Computed values

With r2SCAN with HSE06 band edges, we obtain for N substituting for O in SrZrP2O8 (space group P-1) (most favourable growth environment for this defect, position 2i, (x, y, z) = (0.19, 0.42, 0.97)) a formation energy at the VBM for charge state +3 of -1.18 eV, a formation energy at the VBM for charge state +2 of -0.61 eV, a formation energy at the VBM for charge state 0 of 2.45 eV and a formation energy at the VBM for charge state -1 of 4.59 eV.

With r2SCAN with HSE06 band edges, we obtain for interstitial Si in ZrSi2O6 (space group C2/c) (in the growth that favours it most) a formation energy at the VBM for charge state -2 of 15.91 eV.

Calculations on N on C's site in 21R-SiC (space group R3m) (site 3a at 0 0 0.13, in the growth that favours it most) with r2SCAN with HSE06 band edges yield a formation energy at the VBM for charge state +1 of -1.29 eV and a formation energy at the VBM for charge state 0 of 1.38 eV.

Calculations on Zn substituting for In in InMg2AgSe4 (space group I-42m) (in the growth environment that most promotes this defect) with r2SCAN+rVV10 with HSE06 band edges yield a formation energy at the VBM for charge state +1 of 1.78 eV, a formation energy at the VBM for charge state 0 of 1.41 eV and a formation energy at the VBM for charge state -1 of 1.67 eV.

With r2SCAN with HSE06 band edges, we obtain for Cl on O's site in HfSnO4 (space group Cmmm) (site 4i at 0 0.31 0, in the growth that favours it most) (remark: further charges may be stable) a formation energy at the VBM for charge state +1 of -0.29 eV and a formation energy at the VBM for charge state -1 of 8.21 eV.

With r2SCAN with HSE06 band edges, we obtain for Al on Si's site in zinc-blende GeSi (space group F-43m) (in the growth that favours it most) a formation energy at the VBM for charge state 0 of 0.70 eV and a formation energy at the VBM for charge state -1 of 0.74 eV.

Calculations on Mg substituting for Zn in zinc selenite (ZnSeO3) (space group Pnma) (in the growth environment that most promotes this defect) with r2SCAN with HSE06 band edges yield a formation energy at the VBM for charge state 0 of 0.11 eV.

Calculations on Cl substituting for O in α-anhydrous zinc sulfate (growth environment most conducive to this defect, lattice site 4c (0.13, 0.25, 0.77)) with r2SCAN with HSE06 band edges (remark: By its imaginary polar vibration the perfect crystal would distort at 0 K, and these numbers are for the undistorted form) yield a formation energy at the VBM for charge state +1 of -0.88 eV, a formation energy at the VBM for charge state 0 of 2.81 eV and a formation energy at the VBM for charge state -1 of 5.57 eV.

With r2SCAN with HSE06 band edges, we obtain for O vacancy in K3(CO3)F (space group R-3c) (in the growth that favours it most) (remark: further charges may be stable) a formation energy at the VBM for charge state +2 of -2.12 eV, a formation energy at the VBM for charge state +1 of -1.28 eV and a formation energy at the VBM for charge state 0 of 1.09 eV.

With r2SCAN+rVV10 with HSE06 band edges, we obtain for F substituting for Te in Zn2TeSe (space group P3m1) (in the growth environment that most promotes this defect) a formation energy at the VBM for charge state +1 of 0.36 eV, a formation energy at the VBM for charge state -1 of 2.73 eV and a formation energy at the VBM for charge state -2 of 5.09 eV.

Calculations on a native S interstitial in monoclinic copper germanium sulphide (in the growth environment that most promotes this defect) with r2SCAN with HSE06 band edges (remark: further charges may be stable) yield a formation energy at the VBM for charge state 0 of 2.64 eV and a formation energy at the VBM for charge state -2 of 5.26 eV.

Calculations on a H interstitial defect in GaCdCuS3 (space group Cm) (in the growth environment that most promotes this defect) with r2SCAN with HSE06 band edges yield a formation energy at the VBM for charge state +1 of 0.84 eV and a formation energy at the VBM for charge state -1 of 2.94 eV.